MS2 gives rock-salt thorium monosulfide a unit cell volume of 182.7 Å³ and a number of atoms in the cell of 8.
LDA gives HfZrCoP [Pm] a conventional cell volume (8 atoms) of 124.6 Å³ and a volume per atom of 15.57 Å³.
r2SCAN gives GdLuCu2Ge2 [Pmn21] a unit cell volume of 222.6 Å³ and a number of atoms in the cell of 12.
LDA predicts that Sn2TaSe4Te2 [C2/m] has a cell volume of 459.3 Å³ and a number of formula units Z of 2.
PET-OMat-S (machine-learned potential) predicts that CrRh2 [P63/mmc] has a cell volume (Z = 2) of 79.98 Å³ and a volume per atom of 13.33 Å³.
HSE03 predicts that U$_2$Hf [P6/mmm, #191] has a unit-cell volume (Z = 1) of 61.25 Å³ and a volume per atom of 20.42 Å³.
HSE06 predicts that La$_2$YO$_2$ [I4/mmm, #139] has a volume of the conventional unit cell (Z = 2) of 294.1 Å³.
PBEsol gives β-gallium oxide [C2/m, #12] a unit cell volume of 212.0 Å³, a number of atoms in the cell of 20 and a volume per atom of 10.60 Å³.